compound  space group  functional  remark  result
BeO  F$\bar{4}$3m  MACE-MPA-0 (machine-learned potential)  -  unit-cell volume 56.24 Å³; number of formula units Z 4
MnCoPtNi  Pmmm  PBE  -  conventional cell volume (4 atoms) 50.62 Å³; volume per atom 12.65 Å³
CuAu-ordered Ga$_2$PAs  -  PBE+D4  -  volume of the conventional unit cell 85.29 Å³; number of formula units Z 1; volume per atom 21.32 Å³
rhombohedral Ba$_2$BiTaO$_6$  -  SevenNet-0 (machine-learned potential)  -  unit cell volume (hexagonal axes) 487.5 Å³; number of formula units Z 3; volume per atom 16.25 Å³
BaPb$_2$Bi$_2$  P$\bar{3}$m1  LAK  doubtful: it relaxed to a cell whose proportions differ from the given one's by over 8%  volume of the unit cell (Z = 1) 220.1 Å³
Sc$_2$Sn$_3$N$_4$  P3m1  r2SCAN+rVV10  -  unit cell volume 1274 Å³; number of atoms in the cell 72
FeB-type YNi  -  r2SCAN  -  unit cell volume 160.6 Å³; number of atoms in the cell 8
FeP$_2$O$_6$  I$\bar{4}$2m  r2SCAN+U  -  cell volume 710.3 Å³; number of atoms in the cell 36